DFT results

According to r²SCAN, Tb2Zn3Ge5 (Pm, No. 6) has a cell volume (10 atoms) of 204.4 Å³ and a volume per atom of 20.44 Å³.

According to r²SCAN, stannite Ag2CdGeSe4 (I-42m, No. 121) has a unit cell volume of 423.2 Å³ and a number of formula units Z of 2.

At the r²SCAN level, Y3SnN (Pm-3m, No. 221) shows a unit cell volume of 110.0 Å³ and a number of formula units Z of 1.

At the PBE+D3(BJ) level, SnPtS4 (P2/m, No. 10) shows a conventional cell volume (6 atoms) of 120.2 Å³.

At the r2SCAN-L level, Na2LaSbSe4 (P2/m, No. 10) shows a unit cell volume (8 atoms) of 215.5 Å³.

At the r²SCAN level, TiVWB6 (P-6m2, No. 187) shows a unit cell volume (Z = 1) of 74.97 Å³ and a volume per atom of 8.330 Å³.

At the HSE06+D3 level, NaAgTeI6 (R3) shows a cell volume (hexagonal axes) of 1034 Å³ and a number of formula units Z of 3.

According to r²SCAN, W6RhNi (Pm-3, No. 200) has a cell volume of 120.3 Å³, a number of formula units Z of 1 and a volume per atom of 15.03 Å³.

According to r2SCAN+rVV10, Zn2SnSbAsTe (P3m1, No. 156) has a unit-cell volume (Z = 1) of 169.1 Å³.

According to MS0, Cs2Rb2TeSSe4 (Cm, No. 8) has a unit cell volume of 771.3 Å³ and a number of formula units Z of 2.

According to PBE, Ti2Ni2SiGe (Pmn2_1, No. 31) has a volume of the conventional unit cell of 163.7 Å³ and a number of formula units Z of 2.

At the r2SCAN+U level, CeZnF6 (Fm-3m) shows a volume of the conventional unit cell (Z = 4) of 583.0 Å³.

At the rVV10 level, TeO2 (C2/c) shows a volume of the conventional unit cell (12 atoms) of 193.2 Å³.

According to PET-OMat-S (machine-learned potential), Ni2CuGa (P4/mmm, No. 123) has a volume of the unit cell of 46.80 Å³, a number of atoms in the cell of 4 and a volume per atom of 11.70 Å³.

At the SevenNet-l3i5 (machine-learned potential) level, CaNi3B (P4mm, No. 99) shows a unit cell volume of 63.05 Å³ and a number of atoms in the cell of 5.

According to PBEsol, MgBeO2 (Cm) has a unit cell volume of 147.6 Å³ and a number of atoms in the cell of 16.